We ran PBEsol on RbZn2BO3Cl2 in R32 and found that its unit cell volume (hexagonal axes) is 577.4 Å³ and its number of atoms in the cell is 27.
We ran r2SCAN on HfSnO₃ in R-3 and found that its volume of the unit cell (hexagonal axes, 30 atoms) is 539.7 Å³ and its volume per atom is 17.99 Å³.
When HfZrGe₂As₂ in P4mm is calculated with optB88-vdW, the unit cell volume is 116.4 Å³ and the number of formula units Z is 1.
When HgZnSSe in R3m is calculated with Stillinger-Weber (force field), the cell volume V (hexagonal axes, 12 atoms) is 288.1 Å³.
We ran r2SCAN on HfTi6N7 in I4/mmm and found that its volume of the unit cell is 276.6 Å³ and its number of atoms in the cell is 28.
We ran HSE06 on Pd₄PtAg₄ in I4/mmm and found that its unit cell volume (Z = 2) is 288.1 Å³.
We ran HISS on In₄AsBi₃ in P-43m and found that its unit-cell volume is 279.2 Å³ and its number of atoms in the cell is 8.
We ran r2SCAN on HoSeF in P4/nmm and found that its conventional cell volume (6 atoms) is 104.2 Å³.
We ran PBEsol on TaSiC2 in P63mc and found that its unit-cell volume (Z = 2) is 97.59 Å³.
We ran BLYP on indium nitride in F-43m and found that its volume of the unit cell is 137.8 Å³ and its number of atoms in the cell is 8.
When Sr3V2O8 in R-3m is calculated with PET-MAD-S 1.6 (machine-learned potential), the volume of the unit cell (hexagonal axes) is 547.7 Å³ and the number of formula units Z is 3.
When NiAu4Cd in P4/mmm is calculated with r2SCAN+rVV10, the unit cell volume is 98.32 Å³ and the number of formula units Z is 1.
We ran HSE06 on Y₆Ag₄AlGa in C2/m and found that its unit cell volume is 575.8 Å³, its number of formula units Z is 2 and its volume per atom is 23.99 Å³.
We ran HISS on Sr₂Mg₂GaSn in P2₁/m and found that its unit cell volume is 351.5 Å³ and its number of atoms in the cell is 12.
When CdZnSe2 in P-4m2 is calculated with PBEsol, the unit cell volume is 100.7 Å³, the number of formula units Z is 1 and the volume per atom is 25.18 Å³.
We ran r2SCAN+rVV10 on Rb₃ScTh₂Te₆ in C2/m and found that its unit cell volume (24 atoms) is 875.0 Å³.
We ran r2SCAN+rVV10 on C14H20ClN in P21 and found that its unit cell volume is 622.8 Å³ and its number of formula units Z is 2.
When RhPt₂Al₂ in C2/m is calculated with r2SCAN, the unit cell volume (Z = 2) is 150.3 Å³.
When AgAuB2O4 in C2 is calculated with HSE06+D3, the volume of the conventional unit cell (16 atoms) is 205.7 Å³.
We ran rev-vdW-DF2 on HfTiZnIn in P4mm and found that its cell volume V (4 atoms) is 73.82 Å³.
When Ga₂TeS in P6₃mc is calculated with LDA, the unit-cell volume (8 atoms) is 198.0 Å³ and the volume per atom is 24.75 Å³.
When Na₂LiAg₃C₆ in R32 is calculated with r2SCAN+D3(BJ)-ATM+SOC, the cell volume (hexagonal axes) is 691.5 Å³, the number of formula units Z is 3 and the volume per atom is 19.21 Å³.
When TaNbAsSb in Imm2 is calculated with HSE06, the unit cell volume is 152.4 Å³ and the number of formula units Z is 2.
We ran HSE06 on ZnLuGaSeTe₃ in P1 and found that its unit cell volume is 229.4 Å³ and its number of atoms in the cell is 7.
When YGa₆ in Pm-3m is calculated with TPSS, the cell volume (Z = 1) is 202.2 Å³.
When RbGeTe2 in I4/mcm is calculated with PBEsol, the conventional cell volume (Z = 4) is 526.6 Å³.
When Sc₂InSe in R-3m is calculated with SevenNet-0 (machine-learned potential) (remark: doubtful: it relaxed to a cell whose proportions differ from the given one's by over 8%), the conventional cell volume (hexagonal axes, Z = 3) is 270.1 Å³.
When HZO in I-4m2 is calculated with PBE, the cell volume is 173.4 Å³ and the number of atoms in the cell is 12.
We ran PET-OMAD-S (machine-learned potential) on Lu2B3C in Imm2 and found that its unit cell volume (Z = 2) is 123.4 Å³.
We ran PBEsol on InGaAs₂ in Cm and found that its conventional cell volume is 405.5 Å³ and its number of formula units Z is 4.
When ZnBiS in Pnma is calculated with r2SCAN, the volume of the unit cell is 330.4 Å³ and the number of formula units Z is 4.
We ran r2SCAN+U on Ca2CuCoO4 in P4/mmm and found that its unit cell volume is 94.80 Å³ and its number of atoms in the cell is 8.